DFT (r2SCAN) gives Y₂Mg₃Al₂ (Cmmm) a hull distance of 54 meV per atom, an E_coh of 3.20 eV atom⁻¹, a Fermi-level density of states of 0.47 per eV per atom, a Sommerfeld constant without mass enhancement of 7.84 mJ/(mol K²) and a mass per unit volume of 3.03 g/cm3.
DFT (r2SCAN) predicts that CaInSn (P6₃/mmc) has a hull distance of 16 meV per atom, an E_coh of 3.14 eV atom⁻¹, a Fermi-level density of states of 0.11 per eV per atom, a Sommerfeld constant without mass enhancement of 0.78 mJ/(mol K²), a mass per unit volume of 5.27 g/cm3 and an E_form (SOC) of -0.558 eV atom⁻¹.